Computed values

[DFT (r2SCAN)] NaLiNb₂S₄ (space group P3̄m1, no. 164): unit-cell volume = 135.0 Å³, number of atoms in the cell = 8
[PET-OMAD-S (machine-learned potential)] HgMg₂S₃ (space group P3m1, no. 156): unit cell volume (Z = 1) = 140.6 Å³
[DFT (r2SCAN)] LuYO₂Cl₂ (space group P4mm, no. 99): cell volume = 99.24 Å³, number of atoms in the cell = 6
[DFT-PBEsol] Fe3Co4Ge2 (space group P-3m1): unit cell volume = 100.8 Å³, number of formula units Z = 1
[BLYP] Si₂BGe (space group C2/m, no. 12) (remark: doubtful: a label or description may not fit the structure that was computed): volume of the conventional unit cell = 159.1 Å³, number of atoms in the cell = 8
[DFT-PBEsol] Ti₁₃C₁₂Bi (space group P3m1, no. 156): unit cell volume = 277.9 Å³, number of formula units Z = 1
[DFT (r2SCAN)] TaVSi (space group P6̄2m, no. 189): conventional cell volume = 132.3 Å³, number of formula units Z = 3
[DFT-PBEsol] Cu₃Si₂ (space group R3̄m, no. 166): volume of the conventional unit cell (hexagonal axes, Z = 3) = 182.1 Å³
[r2SCAN+rVV10] PbTiI₆ (space group P3̄m1, no. 164): conventional cell volume = 1426 Å³, number of atoms in the cell = 32
[vdW-DF2] VFeIrPt (space group Pmmm) (remark: doubtful): cell volume = 60.13 Å³, number of atoms in the cell = 4
[DFT-PBEsol] ordered Sn₀.₅Ge₀.₅O₂ (space group Cmmm, no. 65): unit cell volume = 129.5 Å³, number of atoms in the cell = 12, volume per atom = 10.80 Å³
[DFT (r2SCAN)] ErTa₂N₄ (space group Pnma, no. 62): cell volume V (28 atoms) = 323.4 Å³
[DFT (LDA)] Al₄La (space group I4/mmm, no. 139): unit cell volume (Z = 2) = 202.8 Å³
[r2SCAN+rVV10] CsRbKI₃ (space group P2₁/m, no. 11): unit cell volume = 597.6 Å³, number of atoms in the cell = 12, volume per atom = 49.80 Å³
[DFT (LDA)] CSi₉ (space group I4̄m2, no. 119): unit cell volume = 353.4 Å³, number of formula units Z = 2
[DFT (r2SCAN)] Hf2PdAs4 (space group P-4m2): volume of the unit cell = 130.1 Å³, number of formula units Z = 1
[r2SCAN+U] tetragonal spinel ZnMn₂O₄: unit-cell volume (Z = 4) = 303.2 Å³
[PET-OMAD-S (machine-learned potential)] anatase-type SnO₂: unit-cell volume (12 atoms) = 164.7 Å³
[rev-vdW-DF2] Si₂S₃ (space group P3̄1m, no. 162): unit cell volume (10 atoms) = 192.2 Å³
[MACE-MPA-0 (machine-learned potential)] TiNbSi₄ (space group C2/m, no. 12): conventional cell volume (Z = 4) = 351.0 Å³
[DFT (r2SCAN)] Ag2AlO2 (space group R-3m): unit-cell volume (hexagonal axes, 15 atoms) = 175.7 Å³
[RPBE] WSe₃ (space group Pm3̄m, no. 221): conventional cell volume (Z = 1) = 126.8 Å³
[DFT (r2SCAN)] CaLu₂C₆ (space group I4/mmm, no. 139): unit-cell volume = 242.1 Å³, number of atoms in the cell = 18
[DFT (r2SCAN)] Ca₂NiRuGe₂ (space group P4̄m2, no. 115): conventional cell volume (6 atoms) = 117.3 Å³